First-principles data

| Formula | Space group | Case | Theory | Remark | Result |
|---|---|---|---|---|---|
| orthorhombic gallium(II) oxide | Imm2, #44 | - | DFT (r2SCAN) | - | bulk modulus 76 GPa |
| orthorhombic KLa2Cl7 | Cmmm, #65 | - | r2SCAN+rVV10 | - | energy above the hull (EAH) 120 meV atom⁻¹; cohesive energy (E_coh) 4.51 eV atom⁻¹; density ρ 2.78 g/cc |
| TaV2 Laves phase | Fd-3m, #227 | - | RPA@r2SCAN | - | ΔH_f -0.10 eV atom⁻¹ |
| monoclinic lithium azide | C2/m, #12 | n-type conduction | r2SCAN + SOC | - | Seebeck coefficient at 300 K and a carrier concentration of 1e+18 cm⁻³ -598 μV K⁻¹; Seebeck coefficient at 300 K and a carrier concentration of 1e+19 cm⁻³ -400 μV K⁻¹; Seebeck coefficient at 300 K and a carrier concentration of 1e+20 cm⁻³ -212 μV K⁻¹; Seebeck coefficient at 300 K and a carrier concentration of 1e+21 cm⁻³ -93 μV K⁻¹ |
| tetragonal Ca4HfN4 | I-42m, #121 | - | r2SCANh | - | ΔH_f -1.02 eV atom⁻¹ |
| rhombohedral Zr2SnN | R3m, #160 | - | PET-OMat-S (machine-learned potential) | - | lowest optical phonon frequency at Γ (imaginary shown as negative) 90.92 cm⁻¹ |
| rhombohedral Cd2ZnBiSb | R3m, #160 | - | r2SCAN+D4 | - | net magnetization 0.00 μB per atom |
| monoclinic Rh2PdB2 | Cc, #9 | - | DFT (r2SCAN) | - | volume-normalized absorption cross section of a small nanosphere in water (400–700 nm) 15 μm²/μm³; volume-normalized absorption cross section of a small nanosphere in water (700–1350 nm) 6.1 μm²/μm³ |
| Mo2RuCo5 | Amm2 | - | DFT (r2SCAN) | doubtful: a missing or small moment may come from starting with too little spin, or none | reflectance at 589 nm 68.53 %; refractive index at a wavelength of 589 nm 5.284; extinction coefficient at 589 nm 5.261 |
| quartz-type gallium(III) phosphate | - | gallium interstitial (Ga_i) | r2SCAN with HSE06 band edges | further charges may be stable | no-phonon line energy for electron trapping by the defect in charge state +3 3.92 eV; Franck-Condon shift d_FC for capture of an electron by a center of charge +3 1.74 eV; mean phonon energy E_ph for capture of an electron by the +3 charge state 41 meV; lower bound on the Huang–Rhys factor S for electron capture in charge state +3 42.5; classical CC-diagram barrier to nonradiative electron trapping by a defect of charge +3 0.68 eV; emission maximum assuming radiative electron capture by a center of charge +3 2.18 eV |
| triclinic BiSbS4 | P1, #1 | P1 ordering, 50% unlike pairs | PET-OMAD-S+D3(BJ) (machine-learned potential) | - | volume per atom 21.4 Å³ per atom |
| orthorhombic Cu3PSe2S2 | Pmn21, #31 | - | DFT (r2SCAN) | - | mass-specific isochoric heat capacity at 298 K 0.411 J/g·K |